{"compound": "Ga1 La2 Mn1 O6", "space_group": "P2₁/c", "system": "T = 600 K", "method": "r2SCAN+U", "intragranular κ_lat along the a axis (grain size 100 nm) [W/(m·K)]": 2.3, "κ_L along b in a single 100 nm grain [W/(m·K)]": 2.1, "intragrain lattice thermal conductivity along c for a grain size of 100 nm [W/(m·K)]": 2.1}
{"compound": "Ag1 Au1 Zn1 Zr1", "space_group": "F4̄3m", "method": "r²SCAN", "Zr-4d N(E_F) per eV per Zr atom": 0.86, "Ag-4d N(E_F) per eV per Ag atom": 0.067, "Au-5d N(E_F) per eV per Au atom": 0.072, "Zn-3d N(E_F) per eV per Zn atom": 0.006}
{"compound": "Bi1 Sc1 Se1", "space_group": "I4/mmm", "method": "SOGGA11", "remark": "doubtful: the k-mesh, or the interpolation on it, may be too coarse", "electronic density of states near the Fermi level (within about 0.2 eV) [states/eV per atom]": 0.127}
{"compound": "Au1 Cs1 H3 N1", "space_group": "C2/c", "method": "r²SCAN", "density-of-states mass of conduction electrons [m₀]": 1.5, "effective density of states in the conduction band at 300 K [cm⁻³]": 4.7e+19, "spacing of the two lowest CBs [eV]": 0.25, "hole mass [m₀]": 0.67, "m*_DOS,h [m₀]": 1.6, "effective valence band density of states (300 K) [cm⁻³]": 5e+19}
{"compound": "NiP3 on SiGe(110)", "method": "r2SCAN with HSE06 band edges", "remark": "this method failed its lab check", "n-type barrier height [eV]": 0.35, "p-type barrier height [eV]": 0.68}
{"compound": "Cl5 Cs2 Ir1 O1", "space_group": "Cmcm", "method": "r2SCAN+rVV10 and HSE06", "static relative permittivity": 6.0}
{"compound": "BaZnPt2O6", "space_group": "Amm2", "method": "r²SCAN", "atomic volume [Å^3/atom]": 12.8}
{"compound": "C₁₆H₁₃BrN₂O₅Pd", "space_group": "P1̄", "method": "r2SCAN+rVV10", "electric field gradient (EFG) V_zz at bromine nuclei [×10²¹ V/m²]": 23.2, "bromine electric field gradient (EFG) asymmetry parameter": 0.47, "magnitude of C_Q(Br) [MHz]": 173, "highest NQR transition frequency for Br [MHz]": 89.6}
{"compound": "amorphous Ti₀.₆₁La₀.₃₉O₁.₈", "method": "r2SCAN+rVV10", "remark": "a learned potential made the glass", "mass density (ρ) [g/cm³]": 5.06}
{"compound": "Ta3V2CN4", "space_group": "P3m1", "method": "SCAN", "remark": "doubtful: it includes the strain energy of another functional's geometry", "E_form [eV atom⁻¹]": -1.07}
{"compound": "delafossite AgCrO₂", "space_group": "R3̄m", "method": "GW (G0W0 from r2SCAN)", "theoretical electronic band gap [eV]": 2.48, "experiment": "band gap 1.68 eV"}
{"compound": "Sr3Al2As4", "space_group": "C2/c", "system": "+0.75% biaxial strain in the (100) plane", "method": "DD-PBE0", "theoretical smallest direct gap [eV]": 1.834}